Computed values

Co7GeSi (space group P3m1)
functional: PET-OMat-S (machine-learned potential)
unit cell volume: 100.1 Å³
number of formula units Z: 1

Al2AsBi (space group P3m1)
functional: DFT (LDA)
cell volume: 105.4 Å³
number of atoms in the cell: 4
volume per atom: 26.34 Å³

Hf4MnRh3 (space group P4/mmm)
functional: r2SCAN+rVV10+SOC
cell volume (8 atoms): 132.7 Å³
volume per atom: 16.58 Å³

Au2PdSn (space group P-6m2)
functional: DFT-PBEsol
volume of the conventional unit cell (4 atoms): 81.01 Å³

Fe3NiN4 (space group P-43m)
functional: PET-OMat-S (machine-learned potential)
cell volume V: 76.73 Å³
number of formula units Z: 1

Ca5GeBi2 (space group Pnma)
functional: r2SCAN+rVV10
unit cell volume (Z = 4): 990.1 Å³

Li4FeH6 (space group Im-3m)
functional: DFT-r2SCAN
cell volume (Z = 2): 188.3 Å³

silicon (space group Pbam)
functional: DFT-PBEsol
volume of the unit cell: 332.7 Å³
number of atoms in the cell: 16
volume per atom: 20.79 Å³

Ta2InAl (space group I-4m2)
functional: MACE-MPA-0 (machine-learned potential)
cell volume V: 141.8 Å³
number of atoms in the cell: 8

Ta2MoTe3S3 (space group Cm)
functional: rev-vdW-DF2
volume of the conventional unit cell: 406.2 Å³
number of atoms in the cell: 18

HgNi2SbTe2 (space group P63/mmc)
functional: DFT-r2SCAN
cell volume V (12 atoms): 293.0 Å³

LiAg3Br4 (space group Pm-3m)
functional: r2SCAN+D3(BJ)
unit cell volume (Z = 1): 185.1 Å³
volume per atom: 23.14 Å³

Ta5Au3 (space group P4/mmm)
functional: EAM (force field)
remark: doubtful: it relaxed to a cell whose proportions differ from the given one's by over 8%
unit cell volume: 142.5 Å³
number of atoms in the cell: 8
volume per atom: 17.82 Å³

Ca3FeBSi2 (space group C2/m)
functional: DFT-PBE
cell volume V (28 atoms): 555.8 Å³

LiLuCrO4 (space group P4/nmm)
functional: PBE+U
unit-cell volume (Z = 2): 158.5 Å³
volume per atom: 11.32 Å³

HgIn2O4 (space group Fd-3m)
functional: r2SCAN+rVV10
conventional cell volume: 791.3 Å³
number of atoms in the cell: 56
volume per atom: 14.13 Å³